When La2Ti4O11(10-1) (C2/c) (terminated by O over O and La) is calculated with r2SCAN, the specific surface energy is 0.86 J/m2. When Na2BePH (P21/m) is calculated with HSE06, the computed electronic band gap is 2.51 eV. We ran r2SCAN on Sr4Cu2Fe3O8Se2(101) (I4/mmm) (terminated by Fe2O2 over 2 O, Fe2O2 and 2 O) and found that its work function Φ is 5.32 eV. We ran r2SCAN on NaSnS2 (R-3m) and found that its VLT (10 nm film) is 78 %, its bandwidth of hyperbolic dispersion is 0.37 eV and its average interband ε₂ between 800 and 2500 nm is 0.00. We ran r2SCAN on W2Al (I4/mmm) and found that its volume is 15.6 Å³ per atom. We ran r2SCAN on AgPdGaO4 (Imma) and found that its static relative permittivity is 14.8. When BaBi(BF4)F6 (Pnma) is calculated with r2SCAN shifted to the HSE06 gap, the long-wavelength refractive index is 1.45, the clamped-ion dielectric permittivity ε(∞) is 2.09, the refractive index at 589 nm is 1.46, the Δn(λ → ∞) is 0.002, the birefringence at 589 nm is 0.002 and the ν_d is 53. When ZrIrSi (Pnma) is calculated with PBEsol, the average DOS within approximately ±0.4 eV of the Fermi level is 0.531 states/eV per atom, the Hill shear modulus is 119.2 GPa, the Hill-averaged Young's modulus is 302.6 GPa, the Hill-averaged Poisson ratio is 0.269, the longitudinal sound speed in the polycrystalline material is 5.875 km s⁻¹ and the polycrystalline transverse sound velocity is 3.302 km s⁻¹. When conduction-band electrons in BaSr2(AsO4)2 (R-3m) is calculated with r2SCAN + spin-orbit coupling, the Seebeck coefficient (1e+18 cm⁻³ doping, 900 K) is -528 μV K⁻¹, the Seebeck coefficient (1e+19 cm⁻³ doping, 900 K) is -331 μV K⁻¹ and the Seebeck coefficient (1e+20 cm⁻³ doping, 900 K) is -151 μV K⁻¹. We ran r2SCAN on Ti10PdSb5 (I422) and found that its ħω_p is 1.82 eV, its r.m.s. Fermi speed is 1.98 ×10⁵ m/s, its ρ·λ is 31.5 ×10⁻¹⁶ Ω m², its minimum plasma frequency is 1.31 eV, its Drude plasma energy (maximum over directions) is 2.56 eV and its product of resistivity and electron mean free path along the most favourable axis is 17.8 ×10⁻¹⁶ Ω m². We ran r2SCAN with HSE06's shift on amorphous Ga32Sn30Zn21Zr17 oxide (remark: a learned potential made the glass) and found that its refractive index at 633 nm is 2.014. When La2AuGa12 (P4/nbm) is calculated with r2SCAN, the lanthanum electric field gradient (V_zz) is -0.67 ×10²¹ V/m², the absolute value of eQV_zz/h at the lanthanum nucleus is 3.36 MHz and the highest La NQR frequency is 0.716 MHz. When the Nb3Pb/amorphous Al2O3 interface is calculated with r2SCAN (remark: a learned potential made the glass; this method failed a lab check: effective work function on HfO₂), the eWF is 4.151 eV. We ran r2SCAN shifted to the HSE06 gap on Ti(SeO3)2 (P21/c) and found that its long-wavelength refractive index is 2.03, its clamped-ion dielectric permittivity ε(∞) is 4.13, its refractive index at 589 nm is 2.10, its Δn(λ → ∞) is 0.188, its birefringence at 589 nm is 0.209 and its ν_d is 20. When TiNbCu2Ge4 (P4mm) is calculated with r2SCAN, the mean net atomic charge of Ti from Bader analysis is 1.34 e, the mean net atomic charge of Nb from Bader analysis is 1.08 e, the mean net atomic charge of Cu from Bader analysis is -0.12 e and the mean net atomic charge of Ge from Bader analysis is -0.54 e. We ran r2SCAN on Sc3Ni4Zn4 (Immm) and found that its average QTAIM atomic volume of Sc is 11.4 Å^3, its average QTAIM atomic volume of Ni is 17.6 Å^3 and its average QTAIM atomic volume of Zn is 15.4 Å^3. When Na3Li2I3Br2 (I4/mmm) is calculated with r2SCAN+rVV10, the I 5p electron count per atom (filled states) is 5.7, the centroid of the occupied I 5p PDOS (E_VBM = 0) is -0.76 eV, the Br 4p electron count per atom (filled states) is 5.7 and the centroid of the occupied Br 4p PDOS (E_VBM = 0) is -2.76 eV. We ran r2SCAN on Eu2Rh5B4(010) (Fmmm) (terminated by a half layer of Eu2Rh over 2 B) and found that its specific surface energy is 1.61 J/m2. We ran r2SCAN+rVV10 on WC-ended W2C(110) (ζ-Fe2N structure) with a Ca(001) overlayer and found that its W_sep is 2.67 J/m2, its work of adhesion (lesser of the work of separation and twice the metal surface energy) is 1.10 J/m2, its angle of contact is 0 ° and its metal–substrate distance is 1.53 Å. We ran HSE06 on BaCaIr2N2 (P-4m2) and found that its computed electronic band gap is 0.00 eV. We ran r2SCAN+rVV10 on Ba3SnAs3 (Pnma) and found that its heat of formation is -1.16 eV/atom. When C substituting for N adjacent to Ge substituting for Si in β-Si3N4 (P63/m) is calculated with HSE06 (remark: some electrons of C_N–Ge_Si(-3) may be the host's own), the complex binding energy (C_N¹⁻ + Ge_Si²⁻ ⇌ (C_N-Ge_Si)³⁻, isolated defects minus complex) is -1.01 eV. When Y3Pt4Ge2 (C2/m) is calculated with r2SCAN, the real part of the dielectric function at 633 nm is -3.8 and the dielectric loss factor ε″ at 633 nm wavelength is 12. We ran PET-OMat-S (machine-learned potential) on Sc2AgLi (Cmcm) and found that its bulk modulus K is 56 GPa. When Li2YNpF8 (I-4) is calculated with r2SCAN shifted to the HSE06 gap, the photon energy at which the direct absorption coefficient reaches 1 μm⁻¹ is 4.17 eV, the computed onset–gap separation (E_onset − E_gap) is 0.11 eV, the photon energy at which the direct absorption coefficient reaches 10 μm⁻¹ is 5.79 eV, the direct-transition absorption coefficient α(589 nm) is 0.00 per μm and the ideal solar cell efficiency for a 0.5 μm thick absorber with direct absorption only is 0.0 %. We ran r2SCAN on Nb3Mo3Si2 (R32) and found that its ρλ along the worst axis is 20.8 ×10⁻¹⁶ Ω m². We ran r2SCAN on glassy iron-cobalt-boron-phosphorus (56 at.% Fe, 20 at.% Co, 16 at.% B and 8 at.% P) (remark: a learned potential made the glass) and found that its isochoric specific heat capacity from harmonic phonons at 100 K is 0.236 J g⁻¹ K⁻¹, its isochoric specific heat capacity from harmonic phonons at 150 K is 0.336 J g⁻¹ K⁻¹, its isochoric specific heat capacity from harmonic phonons at 200 K is 0.395 J g⁻¹ K⁻¹, its isochoric specific heat capacity from harmonic phonons at 250 K is 0.432 J g⁻¹ K⁻¹, its isochoric specific heat capacity from harmonic phonons at 300 K is 0.456 J g⁻¹ K⁻¹ and its isochoric specific heat capacity from harmonic phonons at 400 K is 0.484 J g⁻¹ K⁻¹. We ran MACE-MPA-0 (machine-learned potential) on TaV3Ga2C2 (P3m1) and found that its Hill shear modulus is 103.0 GPa, its Hill-averaged Young's modulus is 261.0 GPa, its single-crystal elastic constant C11 is 330.7 GPa, its single-crystal elastic constant C12 is 121.5 GPa, its single-crystal elastic constant C13 is 132.2 GPa and its single-crystal elastic constant C33 is 259.1 GPa. When Hf3Au (Pm-3n) is calculated with r2SCAN, the real part of the dielectric function at 633 nm is -9.9 and the dielectric loss factor ε″ at 633 nm wavelength is 38. When AgSnSbTe3 (P21/m) is calculated with r2SCAN+rVV10, the effective mass of holes in the b direction is 0.15 m_0, the hole mass 2° off [101] is 0.50 m_0 and the hole mass 9° off [10−1] is 0.64 m_0. We ran r2SCAN on CaCu4Au (F-43m) and found that its interband contribution to ε_2 at 3 eV is 10 and its interband contribution to ε_2 at 5 eV is 4.8. We ran r2SCAN+rVV10 on (H3O)F (Pnma) and found that its average QTAIM atomic volume of O is 16.4 Å^3, its average QTAIM atomic volume of H is 1.2 Å^3 and its average QTAIM atomic volume of F is 16.2 Å^3.